First-principles data

Cu3Al (R-3m, #166) by r2SCAN → plasma frequency ω_p 7.81 eV, root-mean-square Fermi velocity 10.3 ×10⁵ m/s, ρ_0λ product 8.49 ×10⁻¹⁶ Ω m², minimum plasma frequency 7.76 eV, maximum plasma frequency 7.90 eV, ρ × λ (best axis) 8.02 ×10⁻¹⁶ Ω m²
Pd6Au5Bi (Immm, #71) by r2SCAN → plasma frequency ω_p 4.55 eV, root-mean-square Fermi velocity 6.70 ×10⁵ m/s, ρ_0λ product 16.7 ×10⁻¹⁶ Ω m², minimum plasma frequency 4.03 eV, maximum plasma frequency 5.31 eV, ρ × λ (best axis) 12.9 ×10⁻¹⁶ Ω m²
Sr4Mg3Ag (P4/mmm) by r2SCAN → plasma frequency ω_p 4.23 eV, root-mean-square Fermi velocity 5.27 ×10⁵ m/s, ρ_0λ product 16.8 ×10⁻¹⁶ Ω m², minimum plasma frequency 3.98 eV, maximum plasma frequency 4.35 eV, ρ × λ (best axis) 15.8 ×10⁻¹⁶ Ω m²
Mg3Ir2In (Cmmm) by r2SCAN → plasma frequency ω_p 5.32 eV, root-mean-square Fermi velocity 7.95 ×10⁵ m/s, ρ_0λ product 14.6 ×10⁻¹⁶ Ω m², minimum plasma frequency 4.61 eV, maximum plasma frequency 6.33 eV, ρ × λ (best axis) 10.1 ×10⁻¹⁶ Ω m²